Calculations on rhombohedral AlSb (aluminium antimonide) (R-3m, no. 166) with PBEsol yield a volume of the unit cell (hexagonal axes, Z = 3) of 133.6 Å³. With MACE-MPA-0 (machine-learned potential), we obtain for tetragonal Bi2TiAlO6 (P4/mmm, no. 123) a volume of the unit cell of 117.6 Å³ and a number of atoms in the cell of 10. With MACE-MPA-0 (machine-learned potential), we obtain for trigonal Ba3HfTi2O9 (P-3m1, no. 164) a volume of the unit cell (15 atoms) of 205.1 Å³ and a volume per atom of 13.67 Å³. With r2SCAN, we obtain for rhombohedral Ag3In4O8 (R-3m, no. 166) a volume of the unit cell (hexagonal axes) of 703.8 Å³ and a number of atoms in the cell of 45. Calculations on tetragonal PtCu (P4/mmm, no. 123) with OFR2 yield a volume of the unit cell (Z = 1) of 26.66 Å³. Calculations on tetragonal ZrIrAs (P4_2/mmc, no. 131) with r2SCAN+SOC yield a volume of the unit cell (6 atoms) of 117.7 Å³. With PBEsol, we obtain for rock-salt YBi (Fm-3m) a volume of the unit cell (8 atoms) of 242.6 Å³. Calculations on Y2O2Te (I4/mmm) with PBE yield a volume of the unit cell (Z = 2) of 194.0 Å³. With PBEsol, we obtain for monoclinic Ca2HfVN4 (P2/m, no. 10) a volume of the unit cell (8 atoms) of 93.14 Å³. With LDA, we obtain for In2BiSe4 (P4/nnc) a volume of the unit cell (28 atoms) of 798.5 Å³ and a volume per atom of 28.52 Å³. With r2SCAN, we obtain for YCuAl2 (R-3m) a volume of the unit cell (hexagonal axes, 36 atoms) of 644.8 Å³ and a volume per atom of 17.91 Å³. With r2SCAN, we obtain for orthorhombic Au2HgGeS4 (Pmn2_1, no. 31) a volume of the unit cell (16 atoms) of 377.5 Å³. Calculations on wurtzite H4NF with LDA yield a volume of the unit cell of 114.9 Å³, a number of formula units Z of 2 and a volume per atom of 9.574 Å³. With r2SCAN+rVV10, we obtain for BaTaO2(OH)3 (P1) a volume of the unit cell (10 atoms) of 107.2 Å³. Calculations on Mg2Ru5SiB2 (P4/mbm) with r2SCAN yield a volume of the unit cell of 248.6 Å³ and a number of atoms in the cell of 20. With PBEsol, we obtain for triclinic Zn2Pb2PBi2Sb (P1, no. 1) a volume of the unit cell of 249.2 Å³, a number of formula units Z of 1 and a volume per atom of 31.15 Å³. With PBEsol, we obtain for MoZnAl2 (I-4m2) a volume of the unit cell of 114.9 Å³ and a number of formula units Z of 2. Calculations on rhombohedral ordered Hg0.4Zn0.6S0.4Te0.6 (R3m, no. 160) with PET-OMat-S (machine-learned potential) yield a volume of the unit cell (hexagonal axes) of 854.9 Å³ and a number of atoms in the cell of 30. Calculations on enargite-type copper selenophosphate with PET-OMAD-S (machine-learned potential) yield a volume of the unit cell (16 atoms) of 318.8 Å³ and a volume per atom of 19.92 Å³. Calculations on orthorhombic AlOF (aluminum fluoride oxide) (Pmn2_1, no. 31) with r2SCAN yield a volume of the unit cell (Z = 2) of 56.10 Å³ and a volume per atom of 9.350 Å³. Calculations on In3SbAs2 (Imm2) with PBE yield a volume of the unit cell (12 atoms) of 385.0 Å³ and a volume per atom of 32.08 Å³. Calculations on tetragonal RbSr5Cr8P8 (P4/mmm, no. 123) with r2SCAN+rVV10 yield a volume of the unit cell of 496.3 Å³, a number of atoms in the cell of 22 and a volume per atom of 22.56 Å³. With PET-OMat-S (machine-learned potential), we obtain for Li3AuBr4 (I4/mmm) a volume of the unit cell of 359.1 Å³, a number of formula units Z of 2 and a volume per atom of 22.45 Å³. With r2SCAN, we obtain for Co2PtAl3 (P4/mmm) a volume of the unit cell (Z = 1) of 73.80 Å³ and a volume per atom of 12.30 Å³.